Calculated properties

When trigonal CdMgSSe (P3m1, trigonal) is calculated with PBE, the cell volume is 211.2 Å³, the number of formula units Z is 2 and the volume per atom is 26.40 Å³.
We ran r²SCAN on tetragonal HfZrCSi (P4/mmm, tetragonal) and found that its cell volume (Z = 1) is 64.28 Å³ and its volume per atom is 16.07 Å³.
When trigonal Na4Ca2N (P-3m1, trigonal) is calculated with r²SCAN+rVV10, the cell volume is 214.0 Å³ and the number of formula units Z is 1.
We ran PET-OMat-S (machine-learned potential) on triclinic MgZn3Sn2Ge2N8 (P1, triclinic) and found that its cell volume is 206.9 Å³ and its number of atoms in the cell is 16.